{"formula": "BiSrCsBr₆", "sg": "P312", "xc": "r2SCAN+rVV10", "EFG Vzz (Br) [×10²¹ V/m²]": 20.1, "asymmetry parameter of the electric field gradient at Br": 0.28, "magnitude of the Br quadrupole coupling constant [MHz]": 150, "maximum bromine nuclear quadrupole resonance (NQR) frequency [MHz]": 75.8}